Computed values

1. Nb2Pt2Se5Te3 (Pm): rev-vdW-DF2 cell volume 277.7 Å³, number of atoms in the cell 12
2. Ba4Pt4Zn3Cd (Imm2): PET-MAD-S 1.6 (machine-learned potential) cell volume V 637.1 Å³, number of atoms in the cell 24, volume per atom 26.54 Å³